Simulation summary

| Crystal | Symmetry | measured | Theory | Result |
|---|---|---|---|---|
| CuAu2F12 | #15 | - | r2SCAN meta-GGA | electron density of states mass 3.9 m_e; effective density of conduction states at 300 K 1.9e+20 per cm³; distance to the next conduction band of its spin 0.00 eV; distance to the conduction bottom of the other spin 0.76 eV; hole mass 29 m_e; hole density of states mass 16 m_e |
| Rb3KAu2As2 | Pm | - | r2SCAN+rVV10 | electron density of states mass 0.42 m_e; effective density of conduction states at 300 K 6.9e+18 per cm³; distance to the next conduction band 0.45 eV; hole mass 2.4 m_e; hole density of states mass 2.4 m_e; effective density of valence states at 300 K 9.3e+19 per cm³ |
| K2PbUTe4 | #10 | - | r2SCAN+rVV10 | electron density of states mass 6.1 m_e; effective density of conduction states at 300 K 3.8e+20 per cm³; distance to the next conduction band of its spin 0.22 eV; hole mass 1.3 m_e; hole density of states mass 3.4 m_e; effective density of valence states at 300 K 1.6e+20 per cm³ |
| Co2FeF8 | Fmm2 | - | r2SCAN+U | electron density of states mass 7.1 m_e; effective density of conduction states at 300 K 4.7e+20 per cm³; distance to the next conduction band of its spin 0.19 eV; hole density of states mass 36 m_e; effective density of valence states at 300 K 5.5e+21 per cm³; distance to the next valence band of its spin 0.00 eV |
| K2Sn(OH)6 | #148 | - | r2SCAN meta-GGA | electron density of states mass 0.43 m_e; effective density of conduction states at 300 K 7.2e+18 per cm³; distance to the next conduction band 3.62 eV; hole mass 6.4 m_e; hole density of states mass 13 m_e; effective density of valence states at 300 K 1.2e+21 per cm³ |
| BaGa2(P2O7)2 | #2 | - | r2SCAN meta-GGA | electron density of states mass 0.53 m_e; effective density of conduction states at 300 K 9.7e+18 per cm³; distance to the next conduction band 1.29 eV; hole mass 5.0 m_e; hole density of states mass 7.2 m_e; effective density of valence states at 300 K 4.9e+20 per cm³ |
| K5Na3Cl8 | R-3m | - | r2SCAN+rVV10 | electron density of states mass 0.43 m_e; effective density of conduction states at 300 K 7.2e+18 per cm³; distance to the next conduction band 1.22 eV; hole mass 3.7 m_e; hole density of states mass 6.4 m_e; effective density of valence states at 300 K 4.1e+20 per cm³ |
| (C4H6O2N2)(C4H4O4) | P-1 | - | r2SCAN+rVV10 | electron density of states mass 2.3 m_e; effective density of conduction states at 300 K 9e+19 per cm³; distance to the next conduction band 2.44 eV; hole mass 3.2 m_e; hole density of states mass 7.4 m_e; effective density of valence states at 300 K 5.1e+20 per cm³ |
| Ba5Cr5O14 | C2/m | - | r2SCAN+U | electron density of states mass 3.2 m_e; effective density of conduction states at 300 K 1.4e+20 per cm³; distance to the next conduction band of its spin 1.75 eV; distance to the conduction bottom of the other spin 1.42 eV; hole mass 13 m_e; hole density of states mass 9.6 m_e |
| CsTlSnBr6 | P312 | - | r2SCAN+rVV10 | electron density of states mass 1.6 m_e; effective density of conduction states at 300 K 5.3e+19 per cm³; distance to the next conduction band 2.49 eV; hole mass 5.5 m_e; hole density of states mass 5.6 m_e; effective density of valence states at 300 K 3.3e+20 per cm³ |
| BaGa2Si2O8 | #14 | - | r2SCAN meta-GGA | electron density of states mass 0.47 m_e; effective density of conduction states at 300 K 8e+18 per cm³; distance to the next conduction band 1.53 eV; hole mass 20 m_e; hole density of states mass 18 m_e; effective density of valence states at 300 K 1.9e+21 per cm³ |
| V(NH3)3F3 | #14 | - | r2SCAN+U+rVV10 | electron density of states mass 19 m_e; effective density of conduction states at 300 K 2e+21 per cm³; distance to the next conduction band of its spin 0.00 eV; distance to the conduction bottom of the other spin 1.22 eV; hole mass 9.5 m_e; hole density of states mass 8.1 m_e |
| AlSiAs3 | Pnma | - | r2SCAN meta-GGA | electron density of states mass 0.44 m_e; effective density of conduction states at 300 K 7.4e+18 per cm³; distance to the next conduction band 0.00 eV; hole mass 0.36 m_e; hole density of states mass 0.69 m_e; effective density of valence states at 300 K 1.4e+19 per cm³ |
| Y6PoO12 | #148 | - | r2SCAN meta-GGA | electron density of states mass 1.3 m_e; effective density of conduction states at 300 K 3.8e+19 per cm³; distance to the next conduction band 3.59 eV; hole mass 4.9 m_e; hole density of states mass 14 m_e; effective density of valence states at 300 K 1.4e+21 per cm³ |
| Ca2HfSe4 | #55 | - | r2SCAN+rVV10 | electron density of states mass 0.99 m_e; effective density of conduction states at 300 K 2.5e+19 per cm³; distance to the next conduction band 0.00 eV; hole mass 0.77 m_e; hole density of states mass 0.77 m_e; effective density of valence states at 300 K 1.7e+19 per cm³ |
| Cs2LiAgCl4 | #99 | - | r2SCAN+rVV10 | electron density of states mass 0.42 m_e; effective density of conduction states at 300 K 6.9e+18 per cm³; distance to the next conduction band 1.33 eV; hole mass 1.9 m_e; hole density of states mass 3.1 m_e; effective density of valence states at 300 K 1.4e+20 per cm³ |
| NiP2O6 | #15 | - | r2SCAN+U | electron density of states mass 17 m_e; effective density of conduction states at 300 K 1.8e+21 per cm³; distance to the next conduction band of its spin 0.00 eV; hole mass 9.2 m_e; hole density of states mass 6.8 m_e; effective density of valence states at 300 K 4.4e+20 per cm³ |
| Ba2La2MgTi3O12 | #166 | - | r2SCAN meta-GGA | electron density of states mass 4.1 m_e; effective density of conduction states at 300 K 2.1e+20 per cm³; distance to the next conduction band 0.00 eV; hole mass 1.9 m_e; hole density of states mass 2.5 m_e; effective density of valence states at 300 K 9.9e+19 per cm³ |
| La2ZnTi2O8 | #115 | - | r2SCAN meta-GGA | electron density of states mass 2.6 m_e; effective density of conduction states at 300 K 1e+20 per cm³; distance to the next conduction band 0.00 eV; hole mass 2.3 m_e; hole density of states mass 4.8 m_e; effective density of valence states at 300 K 2.6e+20 per cm³ |
| BaNiRuO6 | #5 | - | r2SCAN+U | electron density of states mass 4.3 m_e; effective density of conduction states at 300 K 2.3e+20 per cm³; distance to the next conduction band of its spin 0.25 eV; hole mass 8.6 m_e; hole density of states mass 9.6 m_e; effective density of valence states at 300 K 7.5e+20 per cm³ |
| BaCo(PO4)2 | C2/m | - | r2SCAN+U | electron density of states mass 6.8 m_e; effective density of conduction states at 300 K 4.5e+20 per cm³; distance to the next conduction band of its spin 0.59 eV; hole mass 2.3 m_e; hole density of states mass 2.9 m_e; effective density of valence states at 300 K 1.3e+20 per cm³ |
| Sb2Te3 | #12 | Sb2Te3 (R-3m): hole mass 0.34 m_e (300 K) | r2SCAN+rVV10 | electron density of states mass 0.42 m_e; effective density of conduction states at 300 K 6.9e+18 per cm³; distance to the next conduction band 0.40 eV; hole mass 0.24 m_e; hole density of states mass 0.59 m_e; effective density of valence states at 300 K 1.1e+19 per cm³ |
| C8H7ClO2 | #14 | - | r2SCAN+rVV10 | electron density of states mass 6.7 m_e; effective density of conduction states at 300 K 4.3e+20 per cm³; distance to the next conduction band 0.00 eV; hole mass 9.9 m_e; hole density of states mass 7.5 m_e; effective density of valence states at 300 K 5.2e+20 per cm³ |
| BiPdSbO6 | P312 | - | r2SCAN meta-GGA | electron density of states mass 0.98 m_e; effective density of conduction states at 300 K 2.4e+19 per cm³; distance to the next conduction band 1.10 eV; hole mass 2.3 m_e; hole density of states mass 6.4 m_e; effective density of valence states at 300 K 4.1e+20 per cm³ |
| Rb2AgHg2Cl8 | #12 | - | r2SCAN+rVV10 | electron density of states mass 9.8 m_e; effective density of conduction states at 300 K 7.7e+20 per cm³; distance to the next conduction band of its spin 1.47 eV; hole mass 7.6 m_e; hole density of states mass 11 m_e; effective density of valence states at 300 K 8.7e+20 per cm³ |
| Na3Np2NbN6 | #2 | - | r2SCAN meta-GGA | electron density of states mass 6.3 m_e; effective density of conduction states at 300 K 3.9e+20 per cm³; distance to the next conduction band of its spin 0.07 eV; hole mass 26 m_e; hole density of states mass 14 m_e; effective density of valence states at 300 K 1.3e+21 per cm³ |
| Rb2PtO2 | #139 | - | r2SCAN meta-GGA | electron density of states mass 19 m_e; effective density of conduction states at 300 K 2.1e+21 per cm³; distance to the next conduction band of its spin 0.00 eV; hole mass 10 m_e; hole density of states mass 13 m_e; effective density of valence states at 300 K 1.1e+21 per cm³ |
| Fr3Na2F5 | I4/mmm | - | r2SCAN meta-GGA | electron density of states mass 0.38 m_e; effective density of conduction states at 300 K 5.9e+18 per cm³; distance to the next conduction band 0.98 eV; hole mass 2.0 m_e; hole density of states mass 6.2 m_e; effective density of valence states at 300 K 3.9e+20 per cm³ |
| Cs2AuBr5 | #107 | - | r2SCAN+rVV10 | electron density of states mass 5.2 m_e; effective density of conduction states at 300 K 3e+20 per cm³; distance to the next conduction band 3.11 eV; hole mass 2.4 m_e; hole density of states mass 7.2 m_e; effective density of valence states at 300 K 4.8e+20 per cm³ |
| Rb2EuP4O12 | I-4 | - | r2SCAN meta-GGA | electron density of states mass 0.34 m_e; effective density of conduction states at 300 K 5.1e+18 per cm³; distance to the next conduction band of its spin 1.36 eV; distance to the conduction bottom of the other spin 0.06 eV; hole density of states mass 30 m_e; effective density of valence states at 300 K 4.1e+21 per cm³ |
| BaPb2F6 | #12 | - | r2SCAN meta-GGA | electron density of states mass 2.1 m_e; effective density of conduction states at 300 K 7.4e+19 per cm³; distance to the next conduction band 0.31 eV; hole mass 4.2 m_e; hole density of states mass 7.1 m_e; effective density of valence states at 300 K 4.7e+20 per cm³ |
| Li4Ge5O12 | #2 | - | r2SCAN meta-GGA | electron density of states mass 0.45 m_e; effective density of conduction states at 300 K 7.5e+18 per cm³; distance to the next conduction band 1.50 eV; hole mass 11 m_e; hole density of states mass 12 m_e; effective density of valence states at 300 K 1e+21 per cm³ |